Simulation summary

| Crystal | Space group | System | Functional | Remark | Work function φ [eV] |
|---|---|---|---|---|---|
| Li₃DySb₂ | P3̄m1, No. 164 | (011̄1)-oriented surface, Li termination above Li and Sb | r2SCAN | - | 2.28 |
| MoPt₃Si₄ | Pnma, No. 62 | (100)-oriented surface, 2 Si termination above MoPt₃ | r2SCAN | - | 5.00 |
| Sc2CuAu3 | P4mm | (100) surface, ending in ScCuAu over ScAu2 | r2SCAN | - | 3.73 |
| RbMg4Mn6O15 | Im-3m | (110) surface, ending in 2 Mn over 4 O | r2SCAN | - | 4.85 |
| Co₂Pt | C2/m, No. 12 | (100)-oriented surface, 15.4 Å thick film | HSE06 | - | 4.49 |
| Ta₄BeAl | P4/mcc, No. 124 | (310)-oriented surface | r2SCAN | - | 4.20 |
| Cs₂LiFeCl₆ | - | (110) thin film, ca. 14 Å thick, outermost chlorine exchanged for bromine | LDA | doubtful | 5.74 |
| A15 Ta₃Sn | - | (111)-oriented surface | r2SCAN+rVV10 | - | 4.18 |
| NbMo₄ | Fmmm, No. 69 | (010)-oriented surface, 6.7 Å thick film | LDA | - | 4.61 |
| SrMgAgAl2 | Imm2 | (010) surface, 4.5 Å film | r2SCAN | - | 3.01 |
| CsSc₂ThTe₂ | P3̄m1, No. 164 | (101̄1)-oriented surface | r2SCAN | - | 1.88 |
| ZrPd6Zn | P4/mmm | (101) surface | r2SCAN | - | 4.56 |